Simulation summary

Q: What does r²SCAN give for Rb2NdPuO6 [Fm-3m]?
A: The energy of formation is -2.66 eV per atom.

Q: What does r2SCAN with spin–orbit coupling give for n-type carriers in RbSb$_{2}$Se$_{4}$ [P-1] (remark: The undoped crystal's own electrons and holes change the coefficient by 10 μV/K or more up to 10¹⁸ per cm³ at 900 K, and the second set's often at heavier doping and lower temperature too. Those values hang on the gap, and on giving electrons and holes the same relaxation time. r2SCAN usually makes a gap too narrow. HSE06 gives these bands a gap of 1.56 eV)?
A: The Seebeck coefficient at 300 K (doping 1e+18 per cm³) is -545 μV/K, the Seebeck coefficient at 300 K (doping 1e+19 per cm³) is -348 μV/K, the Seebeck coefficient at 300 K (doping 1e+20 per cm³) is -162 μV/K and the Seebeck coefficient at 300 K (doping 1e+21 per cm³) is -48 μV/K.

Task: estimate the r²SCAN result for ZnPdSc [I4mm].
Answer: permittivity at 633 nm (ε1) 5.6 and permittivity at 633 nm (ε2) 16

Q: What does r2SCAN+rVV10 give for Y$_{2}$BaSe$_{4}$ [Pnma]?
A: The rms displacement at 298 K (Se, a) is 0.096 Å, the rms displacement at 298 K (Se, b) is 0.089 Å and the rms displacement at 298 K (Se, c) is 0.096 Å.

Task: estimate the r²SCAN result for α-silver gallate [R-3m].
Answer: lowest optical phonon at the zone centre (negative if imaginary) 84.86 cm⁻¹, mean lattice thermal conductivity at 300 K 24.73 W/(m K), lattice thermal conductivity across the c axis at 300 K 22.00 W/(m K), lattice thermal conductivity along the c axis at 300 K 30.19 W/(m K) and mean lattice thermal conductivity at 300 K with a single isotope of each element 25.09 W/(m K)

Task: estimate the r²SCAN result for a substitutionally disordered alloy of GaN$_{0.964}$As$_{0.036}$ [P6$_{3}$mc].
Answer: mixing energy 48.3 meV/atom, interaction parameter 2.803 eV per shared site, density 6.11 g/cm³ and volume above Vegard's law -0.1 %

Q: What does r2SCAN with spin–orbit coupling give for electrons in Sr2Ca3Sb4 [P21/c] (remark: The undoped crystal's own electrons and holes change the coefficient by 10 μV/K or more up to 10¹⁸ per cm³ at 300 K, up to 10²⁰ at 600 K and up to 10²⁰ at 900 K, and the second set's often at heavier doping and lower temperature too. Those values hang on the gap, and on giving electrons and holes the same relaxation time. r2SCAN usually makes a gap too narrow. HSE06 gives these bands a gap of 0.52 eV)?
A: The highest power factor over relaxation time (300 K) is 44 ×10¹⁰ W/(m K² s), the highest power factor over relaxation time (600 K) is 60 ×10¹⁰ W/(m K² s) and the highest power factor over relaxation time (900 K) is 63 ×10¹⁰ W/(m K² s).

Q: What does r2SCAN+U give for Np$_{3}$RhK$_{2}$O$_{12}$ [P1]?
A: The magnetisation is 0.073 T.

Task: estimate the r²SCAN result for Ga$_{3}$Pd$_{2}$Y$_{2}$ [C2/m].
Answer: interband ε2 (0.5 eV) 86, interband ε2 (0.75 eV) 62, interband ε2 (1 eV) 34, interband ε2 (1.25 eV) 32, interband ε2 (1.5 eV) 25 and interband ε2 (2 eV) 15

Task: estimate the GGA-PBEsol result for ordered PbHg$_{1.5}$Zn$_{0.5}$S$_{3}$ [P3m1].
Answer: energy of formation -0.28 eV per atom

Task: estimate the r2SCAN with HSE06 band edges result for Eu substituting for Zn in zinc pyroarsenate (Zn$_{2}$As$_{2}$O$_{7}$) [C2/c] (on the 8f position with (x, y, z) = (0.16, 0.32, 0.17)).
Answer: transition level above valence band (+1/0) 3.13 eV and transition level below conduction band (+1/0) 1.06 eV

Q: What does r2SCAN+rVV10 give for C24H22Cl2N4O6 [P-1]?
A: The elastic constant (C45) is -5.7 GPa, the elastic constant (C46) is -2.5 GPa and the elastic constant (C56) is 3.4 GPa.

Q: What does GGA-PBEsol give for ordered HgSe$_{0.2}$Te$_{0.8}$ [Imm2]?
A: The lowest optical phonon at the zone centre (negative if imaginary) is 19.01 cm⁻¹.

Task: estimate the MACE-MPA-0 (machine-learned potential) result for Ni$_{2}$Pd$_{2}$Hf$_{3}$P$_{4}$ [Pm].
Answer: energy of formation -0.96 eV per atom

Q: What does r2SCAN+D3(BJ) give for ordered Bi$_{2}$S$_{1.5}$Te$_{1.5}$ [Cm] (under biaxial strain of -3% in the (0001) plane)?
A: The longest distance from Te to its first shell of neighbours is 2.999 Å and the strain normal to the (0001) plane is 3.159 %.

Q: What does r²SCAN give for NbLiB$_{4}$ [P6/mmm]?
A: The bulk modulus is 152 GPa.

Task: estimate the r²SCAN result for Cr$_{4}$V$_{2}$C$_{3}$P$_{3}$ [C2/c].
Answer: states at the Fermi level 0.50 per eV per atom

Task: estimate the r²SCAN result for AlZn$_{2}$Mg$_{8}$ [Immm].
Answer: field gradient Vzz (Zn) -0.96 ×10²¹ V/m², field gradient's asymmetry (Zn) 0.81, quadrupole coupling size (Zn) 2.82 MHz, highest NQR line (Zn) 0.770 MHz, field gradient Vzz (Al) -0.42 ×10²¹ V/m² and field gradient's asymmetry (Al) 0.46

Task: estimate the r2SCAN+rVV10 result for the Ni(111) (Fm-3m)/In$_{2}$Si$_{2}$O$_{7}$(010) (C2/m) interface.
Answer: shortest distance across 1.99 Å and interface dipole 0.545 eV

Q: What does SCAN+rVV10 give for GaAlAs2Sb4 [Cm] (remark: doubtful: it includes the strain energy of another functional's geometry)?
A: The energy of formation is 0.05 eV per atom.

Q: What does r²SCAN give for Cu$_{4}$BaSeS$_{2}$ [P4/mmm]?
A: The nearest neighbours (Cu–S) is 2.34 Å, the nearest neighbours (Cu–Se) is 2.55 Å and the nearest neighbours (Ba–S) is 3.29 Å.

Q: What does r²SCAN give for SnTa on amorphous HfSiO4 (remark: a learned potential made the glass; this method failed a lab check: effective work function on HfO₂)?
A: The effective work function is 4.68 eV.

Q: What does r²SCAN give for Ir$_{2}$Fe [Cmcm]?
A: The states at Fermi level with spin-orbit coupling is 0.83 per eV per atom and the cohesive energy with spin-orbit coupling is 5.85 eV/atom.

Q: What does vdW-DF-cx give for a sheet of LaFI2 (two layers, parallel, I over La)?
A: The ionization potential is 6.50 eV.

Q: What does r2SCAN+rVV10 give for NbI$_{2}$Br$_{2}$ [Immm]?
A: The net moment is 0.00 μB per atom.

Q: What does r2SCAN+rVV10 give for SbSe$_{2}$ [Cmcm]?
A: The unscreened plasma energy of free electrons is 3.65 eV, the least unscreened plasma energy over polarisations is 2.57 eV, the lowest plasmon is 6.90 eV, the sunlight absorbed by an opaque piece is 45 %, the daylight through a 10 nm film is 19 % and the width of hyperbolic range is 0.00 eV.

Q: What does r²SCAN give for AgBiOSe [P4/nmm]?
A: The energy above hull is 0.0 meV/atom, the cohesive energy is 3.34 eV/atom, the density is 8.96 g/cm³ and the formation energy with spin-orbit coupling is -0.603 eV/atom.

Q: What does r²SCAN give for AlGa$_{2}$Pt$_{4}$La [R-3m]?
A: The volume is 17.8 Å³ per atom.

Q: What does r²SCAN give for SnZrRu$_{2}$ [P4/mmm]?
A: The states at the Fermi level per eV per atom of its element (Ru 4d) is 0.17, the states at the Fermi level per eV per atom of its element (Zr 4d) is 0.015, the states at the Fermi level per eV per atom of its element (Sn 5s) is 0.004 and the states at the Fermi level per eV per atom of its element (Sn 5p) is 0.015.

Q: What does r²SCAN give for a neutral Pt vacancy in In$_{7}$Pt$_{3}$ [Im-3m] (platinum chemical potential at its upper limit)?
A: The defect formation energy is 2.16 eV.

Task: estimate the r2SCAN+rVV10 result for Ga$_{2}$Fr$_{2}$As$_{2}$O [C2/m].
Answer: mean Bader charge (Fr) 0.76 e, mean Bader charge (Ga) 0.98 e, mean Bader charge (As) -1.06 e and mean Bader charge (O) -1.36 e

Task: estimate the r2SCAN with spin–orbit coupling result for n-type carriers in C$_{2}$H$_{6}$N$_{4}$NaO$_{4}$P [C2/c].
Answer: highest power factor over relaxation time (300 K) 6.6 ×10¹⁰ W/(m K² s), highest power factor over relaxation time (600 K) 14 ×10¹⁰ W/(m K² s) and highest power factor over relaxation time (900 K) 18 ×10¹⁰ W/(m K² s)